Computed values

BaCuO2 [Cmcm] by r2SCAN meta-GGA => unit-cell volume 263.6 Å³, number of atoms in the cell 16, volume per atom 16.48 Å³
Zr4GeC3 [No. 215] by PET-MAD-S 1.6 (machine-learned potential) => unit-cell volume (Z = 1) 150.0 Å³
Al2ScBN4 [No. 6] by SCAN+rVV10 => unit-cell volume 81.38 Å³, number of atoms in the cell 8
Y2LiCsGe2S6 [No. 148] by r2SCAN+rVV10 => unit-cell volume (hexagonal axes) 974.5 Å³, number of atoms in the cell 36, volume per atom 27.07 Å³
C15 Bi2K by LAK => unit-cell volume (24 atoms) 933.3 Å³
B4AsN3 [P-43m] by GGA-PBE => unit-cell volume 62.59 Å³, number of atoms in the cell 8
TaAgTlKSe4 [No. 23] by HSE06 hybrid DFT => unit-cell volume (Z = 2) 454.8 Å³
NiMn5 [No. 38] by r2SCAN meta-GGA => unit-cell volume 124.5 Å³, number of atoms in the cell 12, volume per atom 10.38 Å³
PtMg2Si2 [No. 127] by PET-OMAD-S (machine-learned potential) => unit-cell volume (10 atoms) 164.8 Å³
CoTa3B4 [No. 71] by GGA-PBE => unit-cell volume (Z = 2) 179.5 Å³
Hf4N [No. 221] by DFT-LDA => unit-cell volume (Z = 1) 85.79 Å³
GaPt3Si5 [No. 2] by r2SCAN meta-GGA => unit-cell volume (Z = 2) 289.6 Å³, volume per atom 16.09 Å³
Na3P [No. 225] by HSE06 hybrid DFT => unit-cell volume 331.7 Å³, number of atoms in the cell 16
IrPdO4 [Cmmm] by r2SCAN meta-GGA => unit-cell volume (Z = 2) 129.1 Å³, volume per atom 10.76 Å³
scheelite ZrGeO4 by vdW-DF2 => unit-cell volume 271.9 Å³, number of formula units Z 4
PbTaNb2O6 [Amm2] by DFT-LDA => unit-cell volume (Z = 2) 248.5 Å³
Pd2SrP2 [No. 139] by r2SCAN+rVV10 => unit-cell volume (Z = 2) 174.2 Å³
GeO [No. 129] by DFT-LDA => unit-cell volume (Z = 2) 52.41 Å³, volume per atom 13.10 Å³
MnHg2Rb2S4 [No. 15] by r2SCAN meta-GGA => unit-cell volume (Z = 4) 973.8 Å³
rock salt PbSe [No. 225] by SCAN => unit-cell volume (8 atoms) 232.6 Å³, volume per atom 29.07 Å³
ZrMg2SiO6 [No. 146] by HSE06 hybrid DFT => unit-cell volume (hexagonal axes) 298.1 Å³, number of formula units Z 3
VMg2Se4F [No. 2] by r2SCAN+rVV10 => unit-cell volume (Z = 2) 317.9 Å³
KTaF6 [R-3] by HSE06 hybrid DFT => unit-cell volume (hexagonal axes, 24 atoms) 572.6 Å³
LuSb2O4Cl [No. 123] by r2SCAN meta-GGA => unit-cell volume (Z = 1) 122.7 Å³